DFT results

## Cr₄AlB₆ [Cmmm]
r²SCAN results
elastic constant (C44): 175 GPa
elastic constant (C55): 194 GPa
elastic constant (C66): 189 GPa

## kieserite-type NiSeO₄·H₂O
r²SCAN+U shifted to the HSE06 gap results
refractive index at long wavelengths: 1.75
electronic permittivity: 3.06
refractive index at 589 nm: 1.77
birefringence at long wavelengths: 0.073
birefringence at 589 nm: 0.076
Abbe number: 47

## In₄GaB₂P₇ [Imm2]
r²SCAN results
mean electron mass: 0.30 m_e

## Ag₂HfBr₅Cl [Cm]
r²SCAN+rVV10 results
volume: 28 Å³/atom